Simulation summary

compound & symmetry & method & remark & E − E(I4/mmm) [meV/atom] \\
\hline
Ti2Ag3 & Cmcm & SCAN+rVV10 & doubtful: it includes the strain energy of another functional's geometry & -52.55 \\